Simulation summary

digallium tetrabromide (GaBr₂) in Pnna by r²SCAN+rVV10 -> electron mass (along b) 0.61 m_e, electron mass (along a) 0.66 m_e, electron mass (along c) 0.81 m_e
Rb₄LaCe₃Se₈ in R3̄m by r²SCAN+rVV10 -> electron mass (in the ab plane) 13 m_e
Cs3TiF8 in Cmcm by DFT (r2SCAN) -> electron mass (along c) 42 m_e
NiTeSe2 in P21 by r²SCAN+rVV10 -> electron mass (along b) 0.30 m_e, electron mass (at 17° from c) 0.45 m_e, electron mass (at 17° from the normal to the bc plane) 2.2 m_e
Y₂Cu₂O₂TeSe in P4mm by DFT (r2SCAN) -> electron mass (in the ab plane) 0.31 m_e, electron mass (along c) 0.59 m_e
Rb₃NaNp₃S₈ in R3̄m by r²SCAN+rVV10 -> electron mass (in the ab plane) 4.3 m_e, electron mass (along c) 44 m_e
CHO in P-1 by r²SCAN+rVV10 -> electron mass (at 22° from b) 2.6 m_e, electron mass (at 8° from [01−1]) 4.0 m_e, electron mass (at 10° from the normal to the bc plane) 7.9 m_e
NiP₃O₉ in P1̄ by r²SCAN+U -> electron mass (at 2° from [01−1]) 30 m_e
K2Co(C2O4)2·6H2O in P21/c by r²SCAN+U+rVV10 -> electron mass (along b) 2.8 m_e, electron mass (along a) 3.1 m_e
RbAg2TiF8 in P-1 by DFT (r2SCAN) -> electron mass (at 10° from [1−11]) 2.4 m_e, electron mass (at 22° from the normal to the ac plane) 9.0 m_e
Cs₂Gd₆N₂Te₇ in C2/m by r²SCAN+rVV10 -> electron mass (along b) 0.19 m_e, electron mass (at 19° from a) 5.4 m_e, electron mass (at 19° from the normal to the ab plane) 6.1 m_e
Cu₂Ti₃Nb(PO₄)₆ in R3 by r²SCAN+U -> electron mass (along c) 13 m_e